First-principles data

HSE06 with spin–orbit coupling predicts that holes in Ag2SnTe2S in Cmc2_1 has a Seebeck coefficient (1e+18 cm⁻³ doping, 900 K) of -161 μV K⁻¹, a Seebeck coefficient (1e+19 cm⁻³ doping, 900 K) of 310 μV K⁻¹, a Seebeck coefficient (1e+20 cm⁻³ doping, 900 K) of 295 μV K⁻¹ and a Seebeck coefficient (1e+21 cm⁻³ doping, 900 K) of 109 μV K⁻¹.
r2SCAN+U+rVV10 gives KAgFe2I8 in P-3 an E_above_hull of 63 meV per atom, a ρ of 4.60 g/cm3 and a formation enthalpy with spin-orbit coupling of -0.476 eV atom⁻¹.
PET-MAD-S 1.6 (machine-learned potential) gives HfRu3N4 in C2/m a mean atomic volume of 10.3 Å³/atom.
HSE06 with spin–orbit coupling gives holes in MgBe2S3 in Cc a Seebeck coefficient (1e+18 cm⁻³ doping, 600 K) of 690 μV K⁻¹, a Seebeck coefficient (1e+19 cm⁻³ doping, 600 K) of 492 μV K⁻¹, a Seebeck coefficient (1e+20 cm⁻³ doping, 600 K) of 302 μV K⁻¹ and a Seebeck coefficient (1e+21 cm⁻³ doping, 600 K) of 139 μV K⁻¹.